First-principles data

crystal, space group, functional, density of states effective mass for electrons [mₑ], conduction-band effective DOS at 300 K [cm⁻³], energy separation between the two lowest conduction bands [eV], hole effective mass mp* [mₑ], mh* (DOS) [mₑ], Nv at 300 K [cm⁻³]
Na2Mg2NiH6, Pnma, r²SCAN, 0.93, 2.3e+19, 0.08, 1.3, 4.8, 2.6e+20
Na₂BaBr₄, Cmcm, r2SCAN+rVV10, 0.70, 1.5e+19, 0.16, 2.4, 2.5, 9.7e+19
C₇H₅MgNO₅, P2₁/c, r2SCAN+rVV10, 8.8, 6.6e+20, 0.00, 5.1, 6.5, 4.1e+20
C₉H₁₈O₅, P2₁, r2SCAN+rVV10, 2.7, 1.1e+20, 0.00, 7.1, 5.8, 3.5e+20